Compound, Symmetry, System, Functional, Remark, Result, experiment
Cd0.133Pb0.867S, "Fm-3m, No. 225", randomly substituted solid solution, HSE06, -, calculated band gap with spin-orbit coupling 0.78 eV; calculated gap bowing 0.67 eV, -
rock-salt MnO, Fm-3m, -, HSE06, -, largest atomic moment 4.25 μB; magnetisation 0.00 T; lead of parallel spins over the best other order -89 meV per magnetic atom, ordered moment = 4.79 μB (for Mn)
Ti3Zn2N, P4132, "neutral Zn vacancy, 24-atom cell", HSE06, -, density of states within about 0.4 eV of the Fermi level 0.668 states/eV per atom, -
tetragonal YFe4Al8, "I4/mmm, No. 139", -, r²SCAN, -, rms displacement along one axis at 298 K (Y) 0.069 Å; rms displacement along one axis at 298 K (Fe) 0.064 Å; rms displacement along one axis at 298 K (Al) 0.075 Å, -
rhombohedral CsTl2UCl6, "R3, No. 146", -, HSE06, -, calculated band gap 2.85 eV, -
monoclinic KRb3AuICl2, "Pm, No. 6", -, GGA-PBEsol, -, static dielectric constant 6.0, -
monoclinic Sr3Pt2Sn4, "C2/m, No. 12", -, r²SCAN, -, states at the Fermi level per eV per atom of its element (Sr 4d) 0.21; states at the Fermi level per eV per atom of its element (Pt 5d) 0.11; states at the Fermi level per eV per atom of its element (Sn 5s) 0.024; states at the Fermi level per eV per atom of its element (Sn 5p) 0.23, -
LaCo, I41/amd, -, r²SCAN, -, shear modulus 12 GPa; Young's modulus 32 GPa, -
orthorhombic MgSe2O5, "Pbcn, No. 60", Mg-site vacancy (V_Mg), r²SCAN with HSE06 band edges, -, emission width at 300 K (electron capture at charge -1) 0.72 eV, -
trigonal SrSiTeO6, "P312, No. 149", -, GW (G0W0@r²SCAN), -, calculated band gap 6.59 eV, -
cubic Mg4Nb4Fe3RuNi4, "P-43m, No. 215", -, PET-OMat-S (machine-learned potential), -, shear modulus (Hill average) 52.74 GPa; Young's modulus (Hill average) 140.7 GPa; highest zone-centre vibration of the computed cell 339.7 cm⁻¹; energy of mixing from MgNbRuNi and MgNbFeNi in the F-43m structure 0.807 meV/atom; Poisson's ratio (Hill average) 0.334; longitudinal speed of sound in a polycrystal 5.475 km/s, -
orthorhombic Fr2PbO3, "Cmcm, No. 63", -, r²SCAN shifted to the HSE06 gap, -, refractive index at 589 nm (along a) 2.06; refractive index at 589 nm (along b) 2.09; refractive index at 589 nm (along c) 2.11, -
tetragonal Pb4Zr3TiO12, "I4mm, No. 107", -, r²SCAN, has imaginary modes, most imaginary phonon frequency -60 cm-1; highest phonon frequency 835 cm-1; highest longitudinal phonon frequency at gamma 835 cm-1, -
Ag2HgMnCl6, R3, -, r²SCAN+U+rVV10, -, "sizes of spin moments (with spin-orbit coupling, Mn) 4.44 μB", -
tetragonal HfCdMg2, "P4/mmm, No. 123", -, HSE12+SOC, -, density of states within about 0.2 eV of the Fermi level 0.424 states/eV per atom; mean Fermi velocity 6.419 10⁵ m/s, -
tetragonal HfPd2Au, "I4/mmm, No. 139", -, PET-OMat-S (machine-learned potential), -, formation energy -0.76 eV per atom, -
Pt6CuZn10, P-31m, -, r²SCAN, -, unscreened plasma energy of free electrons 5.60 eV; least unscreened plasma energy over polarisations 5.43 eV; lowest plasmon 13.45 eV; plasmonic quality −ε1/ε2 at 633 nm 1.4; sunlight absorbed by an opaque piece 25 %; daylight through a 10 nm film 36 %, -
orthorhombic RbAlSe2, "Fddd, No. 70", absolute temperature 300 K, r²SCAN+rVV10, -, lattice thermal conductivity 1.0 W/(m K); isotopically pure lattice thermal conductivity 1.0 W/(m K); lattice thermal conductivity in 100 nm grains 0.92 W/(m K); lattice thermal diffusivity 0.80 mm²/s; isochoric heat capacity 1.25 MJ/(m³ K); heat capacity weighted anharmonic linewidth percent of frequency 3.9, -
TiGa3(001) deposited on PbSe(100), -, -, r²SCAN+rVV10, -, shortest distance across 2.51 Å, -
orthorhombic CaMgAu6, "Pmm2, No. 25", -, r²SCAN, -, interband ε2 (3 eV) 5.2; interband ε2 (5 eV) 4.9, -
L21 TiCu2Al, -, (001)-plane biaxial strain: +1.6%, HISS, -, calculated band gap 0.00 eV, -
L12 MnPt3, -, "(110) facet, outermost layer 2 Pt, subsurface MnPt", r²SCAN, -, work function 4.96 eV, -
rhombohedral MgCd4S5, "R3m, No. 160", -, r²SCAN+rVV10, -, gap slope with pressure 36.2 meV/GPa; calculated gap slope with log volume -2.26 eV; calculated least direct gap slope with log volume -2.26 eV; hydrostatic bulk modulus 62.5 GPa, -
CdSbAt, P21/m, 121Sb Mössbauer spectrum, r²SCAN+rVV10, -, isomer shift against InSb (Sb) -0.62 mm/s; quadrupole coupling (Sb) 13.61 mm/s; field gradient Vzz (Sb) -31.0 ×10²¹ V/m²; field gradient's asymmetry (Sb) 0.49, -